First-principles data

Task: estimate the r2SCAN+rVV10 result for Mo(110) covered by Cr₃C₂(001).
Answer: work of separation 5.51 J m⁻², minimum interfacial distance 2.26 Å and work function difference (Cr₃C₂ minus Mo) 0.08 eV

Task: estimate the r2SCAN0 result for Au₄Sn₂Se₃STe₂ in P1 (on the lattice of Ag4Sn2Se3STe2).
Answer: calculated electronic band gap 2.39 eV

Task: estimate the HSE result for a Sb self-interstitial (Sbᵢ) in GaAlSb₂ in P4̄m2.
Answer: ZPL (h⁺ capture at q = -1) 0.66 eV, Franck–Condon shift for hole capture at charge -1 0.13 eV, mean phonon energy ħω for hole capture at q = -1 25 meV, classical hole capture barrier (q = -1) 0.56 eV, emission peak energy for radiative hole capture in charge state -1 0.53 eV and free-to-bound emission linewidth at 300 K (hole capture in charge state -1) 0.20 eV

Task: estimate the HSE06+SOC result for electrons in Bi2Se2S in R-3m.
Answer: S (900 K, doping 1e+18 cm⁻³) -75 μV/K, S (900 K, doping 1e+19 cm⁻³) -159 μV/K and S (900 K, doping 1e+20 cm⁻³) -107 μV/K